First-principles data

| Formula | Symmetry | Method | Result |
|---|---|---|---|
| Al3N4Sc | I-42m | r2SCAN meta-GGA | volume of the unit cell 181.8 Å³; number of formula units Z 2 |
| Ga2Pd2ScY | P-3m1 | DFT (PBEsol) | volume of the unit cell 108.6 Å³; number of atoms in the cell 6; volume per atom 18.11 Å³ |
| CrMoTi2 | C2/m | r2SCAN meta-GGA | volume of the unit cell 2506 Å³; number of atoms in the cell 160 |
| AgCu3 | Cmmm | r2SCAN meta-GGA | volume of the unit cell (16 atoms) 207.2 Å³ |
| Ag5Zn3 | Amm2 | vdW-DF-C09 | volume of the unit cell 247.5 Å³; number of atoms in the cell 16 |
| HgIPSr | Pmm2 | PBE+D3(BJ) | volume of the unit cell (4 atoms) 132.2 Å³ |
| phi-AgIn2 | I4/mcm | vdW-DF-cx | volume of the unit cell (Z = 4) 264.2 Å³ |
| C13Si3 | P3m1 | MACE-MPA-0 (machine-learned potential) | volume of the unit cell 119.1 Å³; number of formula units Z 1; volume per atom 7.443 Å³ |
| O8Si3Ti | P3m1 | DFT (PBEsol) | volume of the unit cell (Z = 1) 225.0 Å³ |
| Cu4MnPt15 | P4/mmm | r2SCAN meta-GGA | volume of the unit cell (Z = 1) 290.6 Å³ |
| CuAl2-type NiTa2 | - | r2SCAN meta-GGA | volume of the unit cell 185.4 Å³; number of formula units Z 4 |
| Bi2Sb2Se3Te3 | Cm | PBE+D3(BJ) | volume of the unit cell 597.5 Å³; number of formula units Z 2; volume per atom 29.88 Å³ |
| AsMgZr3 | Pm-3m | DFT-LDA | volume of the unit cell (Z = 1) 121.2 Å³ |
| Ir2SmSn2 | I4/mmm | HSEsol | volume of the unit cell 214.6 Å³; number of formula units Z 2; volume per atom 21.46 Å³ |
| BCP2Ru4Y2 | C2/m | r²SCAN+SOC | volume of the unit cell 295.5 Å³; number of atoms in the cell 20 |
| HgPb2Se4Sn | P2/m | HSE06 hybrid DFT | volume of the unit cell (Z = 1) 218.2 Å³ |
| AgF6Pb | P-1 | r2SCAN meta-GGA | volume of the unit cell 122.5 Å³; number of formula units Z 1 |
| BaLi2Sb2Sr | P-3m1 | r2SCAN meta-GGA | volume of the unit cell 180.4 Å³; number of formula units Z 1; volume per atom 30.07 Å³ |
| O29P8W3 | P-3c1 | r²SCAN+rVV10 | volume of the unit cell 1074 Å³; number of formula units Z 2 |
| Sb2Te3 | R-3m | DFT-LDA | volume of the unit cell (hexagonal axes, Z = 3) 460.8 Å³; volume per atom 30.72 Å³ |
| ordered Hg0.5Zn0.5SiAs1.5P0.5 | Pc | r²SCANh | volume of the unit cell 350.7 Å³; number of atoms in the cell 16 |
| AlGa3Pd2Sc3 | P-6 | r2SCAN meta-GGA | volume of the unit cell 157.1 Å³; number of formula units Z 1 |
| GaInPSb | R3m | PET-OMat-S (machine-learned potential) | volume of the unit cell (hexagonal axes) 337.7 Å³; number of formula units Z 3 |
| BiCuTiO4 | Aem2 | r²SCAN+rVV10 | volume of the unit cell 1068 Å³; number of atoms in the cell 84; volume per atom 12.71 Å³ |
| ordered Y3Sn0.5Si0.5C | Fm-3m | DFT-LDA | volume of the unit cell (40 atoms) 855.3 Å³ |
| Ga5Mn3 | Pmmm | SevenNet-l3i5 (machine-learned potential) | volume of the unit cell 113.3 Å³; number of atoms in the cell 8 |
| Cl5IMg3 | P31m | rev-vdW-DF2 | volume of the unit cell 224.4 Å³; number of atoms in the cell 9; volume per atom 24.93 Å³ |
| Sc2Zr6In | P3m1 | r2SCAN meta-GGA | volume of the unit cell 208.7 Å³; number of atoms in the cell 9; volume per atom 23.19 Å³ |
| Cu2HgSe2SnTe2 | C2 | r²SCAN+rVV10 | volume of the unit cell 430.7 Å³; number of atoms in the cell 16 |
| ScMgPdAl | F-43m | DFT (PBEsol) | volume of the unit cell 267.8 Å³; number of atoms in the cell 16 |
| B4CdGe | Pmmm | DFT (PBEsol) | volume of the unit cell (6 atoms) 63.10 Å³ |
| HgMg2SSe2 | I-4m2 | PBEsol+D3 | volume of the unit cell 303.5 Å³; number of formula units Z 2 |